Compound, Symmetry, Functional, Result
Ba2CuO2ClBr, I4mm, r2SCAN, cell volume V (Z = 2) 295.3 Å³
LaAlCN2O2, P3m1, LDA, volume of the conventional unit cell 89.88 Å³; number of formula units Z 1
WSeBr, F-43m, r2SCAN+rVV10, unit cell volume 1051 Å³; number of formula units Z 16; volume per atom 21.90 Å³
tin germanide (SnGe7), I-42m, MACE-MPA-0 (machine-learned potential), cell volume 394.7 Å³; number of formula units Z 2
CaAu5Al, I-4m2, r2SCAN, volume of the unit cell (14 atoms) 265.2 Å³; volume per atom 18.94 Å³
indium aluminum nitride (InAl2N3), Cmc2_1, PBEsol, conventional cell volume (24 atoms) 285.2 Å³
Au9Sn intermetallic, C2/m, r2SCAN, conventional cell volume 361.8 Å³; number of atoms in the cell 20; volume per atom 18.09 Å³
Au2SiSe3, Cmc2_1, PET-OMAD-S (machine-learned potential), volume of the conventional unit cell 593.7 Å³; number of atoms in the cell 24; volume per atom 24.74 Å³